{"compound": "LaAu₂Ge₃", "space_group": "No. 139", "method": "r²SCAN", "Ge–Ge nearest-neighbor distance [Å]": 2.47, "shortest Au–Ge bond length [Å]": 2.51, "shortest La–Ge bond length [Å]": 3.34}
{"compound": "Mn₂Ni₉Ir", "space_group": "No. 123", "method": "r²SCAN", "magnetization M [μ_B/atom]": 1.27}
{"compound": "Y₃Pt₄Ga₂", "space_group": "No. 12", "method": "r²SCAN", "spectral reflectance R(λ) at 450 nm [%]": 42, "spectral reflectance R(λ) at 550 nm [%]": 45, "spectral reflectance R(λ) at 633 nm [%]": 56, "spectral reflectance R(λ) at 650 nm [%]": 57}
{"compound": "ZnAlAsSe", "space_group": "R3m", "system": "N on Se's site", "method": "r²SCAN with HSE06 band edges", "charge-state transition level (0/-) referenced to the VBM [eV]": 0.08, "charge-state transition level (0/-) under the CBM [eV]": 2.34}
{"compound": "ZrNi₂Ge₃", "space_group": "No. 139", "method": "LDA", "remark": "doubtful: it includes the strain energy of another functional's geometry", "E_form [eV per atom]": -0.50}
{"compound": "Sr₃ZnO₄", "space_group": "No. 65", "method": "r²SCAN", "∂Eg/∂p [meV/GPa]": 65.9, "calculated change in band gap per unit volumetric strain [eV]": -4.90, "bulk modulus −V(∂P/∂V) [GPa]": 74.3}
{"compound": "AgCu₂InBi₂", "space_group": "No. 115", "method": "PET-OMat-S (machine-learned potential)", "E_form [eV per atom]": 0.11}
{"compound": "Fe₂PtNi₅", "space_group": "No. 65", "system": "under biaxial strain of +1.5% in the (001) plane", "method": "EAM (force field)", "volume per atom [Å3/atom]": 11.3}
{"compound": "BaTiO₃", "space_group": "No. 12", "method": "r²SCAN", "calculated band gap [eV]": 4.14, "experiment": "BaTiO3 (tetragonal, P4mm): band gap 3.2 eV"}
{"compound": "Pt₃Ga₇", "space_group": "No. 229", "method": "r²SCAN", "λ × mean-squared phonon energy [meV²]": 76.2, "ω_log (r2SCAN) [meV]": 12.2}
{"compound": "K₄UO₂(PO₄)₂", "space_group": "No. 137", "method": "r²SCAN", "ratio of bulk modulus to shear modulus": 2.01, "longitudinal sound velocity [km s⁻¹]": 4.96, "S-wave velocity VS [km s⁻¹]": 2.71, "Debye sound velocity vD [km s⁻¹]": 3.03, "Debye temperature (ΘD) [K]": 353, "lower limit of lattice thermal conductivity [W m-1 K-1]": 0.89}
{"compound": "Ga₂Sc₂AlN₅", "space_group": "No. 160", "system": "pressurized to 9 GPa", "method": "r²SCAN", "lowest zone-center optical phonon frequency (negative if imaginary) [1/cm]": 113.5, "mean high-frequency relative permittivity": 7.762, "orientationally averaged refractive index in the long-wavelength limit": 2.786}